Calculated properties

## GaAsP (P fraction 0.125)/AlAsP (P fraction 0.25) heterostructure on GaAs0.875P0.125(001)
HSE06 + SOC results
electron barrier from the first layer into the second: -0.128 eV
hole barrier from the first layer into the second: 0.647 eV
computed first layer's gap: 1.466 eV
computed second layer's gap: 1.985 eV

## In0.4375Ga0.5625As0.75P0.25/In0.4375Al0.5Ga0.0625As on In0.375Al0.625As(001)
HSE06 + SOC results
electron barrier from the first layer into the second: 0.343 eV
hole barrier from the first layer into the second: 0.192 eV
computed first layer's gap: 0.935 eV
computed second layer's gap: 1.47 eV